[DFT-r2SCAN] Y₂NiPd₃Ge₄ in P4̄m2, no. 115: unit cell volume = 177.9 Å³, number of atoms in the cell = 10, volume per atom = 17.79 Å³
[r2SCAN+rVV10] Ba₂PtGa in R3m, no. 160: conventional cell volume (hexagonal axes, 12 atoms) = 448.1 Å³
[PET-OMAD-S (machine-learned potential)] wurtzite InSb in P6₃mc, no. 186: cell volume (Z = 2) = 138.4 Å³
[PBEsol+D3(BJ)] Ag2ZnSnS4 in Pc: conventional cell volume (16 atoms) = 346.9 Å³
[MACE-MPA-0 (machine-learned potential)] VRuNiGa in I4̄m2, no. 119: cell volume V = 104.2 Å³, number of formula units Z = 2
[r2SCAN+rVV10] CaAu₂SnSe₄ in I222, no. 23: unit cell volume (16 atoms) = 433.6 Å³
[SevenNet-l3i5 (machine-learned potential)] W₂Co₃Cu in R3̄m, no. 166: cell volume (hexagonal axes, 18 atoms) = 223.7 Å³
[PET-OMat-S (machine-learned potential)] L12 ScIr₃ in Pm3̄m, no. 221: cell volume V = 61.43 Å³, number of atoms in the cell = 4
[PET-OMAD-S (machine-learned potential)] rock-salt MgTe: unit-cell volume = 205.8 Å³, number of formula units Z = 4
[DFT-PBE] MgIrAl₂ in P4₂/mnm, no. 136: volume of the conventional unit cell (16 atoms) = 292.2 Å³
[rev-vdW-DF2] SnI2·2H2O in Fmm2: conventional cell volume (Z = 4) = 702.7 Å³
[DFT-r2SCAN] Mg₂Ag₄Sn in Immm, no. 71: unit cell volume = 276.8 Å³, number of atoms in the cell = 14
[MACE-MPA-0 (machine-learned potential)] SrIrRhO6 in P312: volume of the conventional unit cell (9 atoms) = 130.8 Å³
[DFT-r2SCAN] Pb₄MgSe₂Te₃ in I4mm, no. 107: volume of the conventional unit cell = 626.4 Å³, number of formula units Z = 2, volume per atom = 31.32 Å³
[r2SCAN+rVV10] TlPaOBr4 in C2/m: unit-cell volume (Z = 2) = 425.3 Å³
[PET-MAD-S 1.6 (machine-learned potential)] TiPdCu in I4mm, no. 107: volume of the conventional unit cell (Z = 2) = 85.32 Å³
[DFT-HSE06] LuZr₃ in P6̄m2, no. 187: volume of the conventional unit cell = 99.41 Å³, number of atoms in the cell = 4
[DFT-r2SCAN] Nb₂V₂GeSi in P4mm, no. 99: volume of the unit cell = 89.95 Å³, number of formula units Z = 1
[DFT-HSE06] Cs3AuI2 in I4/mmm: unit cell volume (12 atoms) = 690.5 Å³, volume per atom = 57.54 Å³
[DFT-PBE] Mo₃Ni₂P in Fd3̄m, no. 227: volume of the unit cell (96 atoms) = 1253 Å³, volume per atom = 13.05 Å³
[DFT-r2SCAN] NaZnAs in P4/nmm, no. 129: conventional cell volume (6 atoms) = 120.9 Å³
[r2SCAN+rVV10] Cu2WTe4 in P-42c: volume of the conventional unit cell (Z = 2) = 390.3 Å³
[DFT-r2SCAN] Ba₂Zn₃O₄Cl₂ in I4/mmm, no. 139: unit cell volume = 426.6 Å³, number of atoms in the cell = 22, volume per atom = 19.39 Å³
[DFT-HSE06] ZrWSi in Fmmm, no. 69: volume of the conventional unit cell (24 atoms) = 388.6 Å³
[DFT-PBEsol] Zn2VSe4 in I-4: unit cell volume = 324.6 Å³, number of formula units Z = 2
[DFT-PBEsol] SrUO4 in R-3m: unit-cell volume (hexagonal axes, Z = 3) = 242.1 Å³, volume per atom = 13.45 Å³
[r2SCAN+D3(BJ)] Hf₂TaVS₄Se₄ in C2/m, no. 12: volume of the conventional unit cell = 534.6 Å³, number of atoms in the cell = 24
[DFT-HSE06] NaLaMgWO₆ in C2/m, no. 12: cell volume (40 atoms) = 479.6 Å³
[DFT-PBE] PbS in P6₃/mmc, no. 194: unit cell volume (Z = 2) = 131.7 Å³
[DFT (LDA)] MgPb₂SSe₂ in P3̄m1, no. 164: cell volume V (6 atoms) = 144.2 Å³
[SevenNet-l3i5 (machine-learned potential)] LaCo₂Ge₂ in I4/mmm, no. 139: volume of the unit cell (Z = 2) = 173.2 Å³
[DFT (LDA)] Na2CdSe2 in Ibam: unit cell volume = 485.9 Å³, number of formula units Z = 4